Q: What does r2SCAN give for orthorhombic Ru6FeTa5 [Immm]?
A: The unit-cell volume (24 atoms) is 368.9 Å³ and the volume per atom is 15.37 Å³.

Task: estimate the r²SCAN+rVV10 result for orthorhombic Sn2USe4 [Pbam].
Answer: unit-cell volume (Z = 2) 427.1 Å³

Task: estimate the HSE06+D3 result for K3Cu3Th2S7 [Cmcm].
Answer: conventional cell volume 1330 Å³, number of formula units Z 4 and volume per atom 22.16 Å³

Task: estimate the LDA result for tetragonal Sc2SbSe [P4/mmm].
Answer: cell volume V 85.78 Å³ and number of formula units Z 1

Q: What does MACE-MPA-0+D3(BJ) (machine-learned potential) give for monoclinic SiO2 [C2/c]?
A: The unit cell volume (Z = 8) is 339.0 Å³.

Q: What does HSEsol give for monoclinic Tl2Li2STe2Se [C2]?
A: The unit-cell volume is 453.5 Å³ and the number of atoms in the cell is 16.

Task: estimate the r2SCAN result for tetragonal CuRh6Fe [P4/mmm].
Answer: unit cell volume 107.2 Å³ and number of atoms in the cell 8

Task: estimate the HSE06 result for trigonal ZnCd2Mg3Se6 [P3m1].
Answer: unit cell volume (12 atoms) 320.0 Å³

Q: What does PBE give for orthorhombic Zr2HfCa3O9 [Cmmm]?
A: The cell volume (30 atoms) is 422.6 Å³.

Task: estimate the r2SCAN result for rhombohedral Zr4GaSe8 [R-3m].
Answer: volume of the conventional unit cell (hexagonal axes) 1051 Å³ and number of atoms in the cell 39

Task: estimate the r2SCAN result for InGa3Sb2As2 [Pmm2].
Answer: volume of the conventional unit cell (8 atoms) 217.2 Å³

Task: estimate the PBEsol result for tetragonal Lu2MgSiO6 [I4/m].
Answer: volume of the unit cell (20 atoms) 197.9 Å³

Task: estimate the r²SCAN+rVV10 result for tetragonal Ni6AlZr [P4/mmm].
Answer: cell volume V (Z = 1) 94.16 Å³ and volume per atom 11.77 Å³

Q: What does r²SCAN+rVV10 give for monoclinic AlHI2 [P2_1]?
A: The cell volume is 261.5 Å³ and the number of formula units Z is 2.

Task: estimate the PBEsol result for GeO2 [C2/c].
Answer: unit cell volume 376.9 Å³ and number of formula units Z 8

Task: estimate the PBE+U result for tetragonal Fe3Rb3Cs2O6 [I-42d].
Answer: cell volume (Z = 4) 1221 Å³ and volume per atom 21.81 Å³

Task: estimate the HISS result for triclinic W10NbTa [P-1].
Answer: unit-cell volume 192.2 Å³ and number of formula units Z 1

Q: What does r2SCAN give for SrLaZn10 [Pmmm]?
A: The unit cell volume (12 atoms) is 216.2 Å³.

Q: What does r2SCAN give for tetragonal Mg3Si2 [P4/mbm]?
A: The volume of the unit cell (Z = 2) is 190.3 Å³.

Task: estimate the r²SCAN+rVV10 result for tetragonal ZnCa3O4 [P4/mmm].
Answer: volume of the conventional unit cell 101.5 Å³ and number of atoms in the cell 8

Q: What does HSE06 give for tetragonal Rb2SeI4 [I4/mmm]?
A: The unit cell volume (Z = 2) is 681.9 Å³ and the volume per atom is 48.71 Å³.

Task: estimate the PET-OMat-S (machine-learned potential) result for tetragonal InAl [P4/mmm] (remark: doubtful: it relaxed to a cell whose proportions differ from the given one's by over 8%).
Answer: unit cell volume 44.12 Å³ and number of formula units Z 1

Task: estimate the r²SCAN+rVV10 result for triclinic C12H12F5NO4Ti [P-1].
Answer: volume of the conventional unit cell 640.5 Å³ and number of formula units Z 2

Task: estimate the r2SCAN result for orthorhombic La2BaO4 [Cmcm].
Answer: cell volume V (28 atoms) 515.2 Å³ and volume per atom 18.40 Å³

Q: What does PBE+D3 give for hexagonal In3PAs2 [P6_3mc]?
A: The unit cell volume is 338.5 Å³, the number of formula units Z is 2 and the volume per atom is 28.21 Å³.

Task: estimate the r2SCAN result for Ca2Cu3Al2 [C2/m].
Answer: unit cell volume (14 atoms) 274.4 Å³ and volume per atom 19.60 Å³

Task: estimate the PBEsol, at 300 K with vibrations, on the crystal relaxed again in that result for jadarite (LiNaHSiB3O8).
Answer: unit cell volume (Z = 4) 608.4 Å³

Q: What does AM05 give for hexagonal YCuGe [P6_3mc]?
A: The cell volume V is 110.1 Å³ and the number of formula units Z is 2.

Q: What does TM give for trigonal Ir2NiSi2 [P-3m1]?
A: The cell volume V is 66.38 Å³ and the number of formula units Z is 1.

Task: estimate the r2SCAN result for orthorhombic GaBaH5 [Pmn2_1].
Answer: cell volume V 196.4 Å³, number of atoms in the cell 14 and volume per atom 14.03 Å³

Q: What does PBEsol give for tetragonal ZnNiRhHf [I-4m2]?
A: The cell volume V is 113.6 Å³ and the number of formula units Z is 2.

Q: What does PBEsol give for AuCuSn2 [P-31m]?
A: The volume of the conventional unit cell (Z = 3) is 245.8 Å³ and the volume per atom is 20.48 Å³.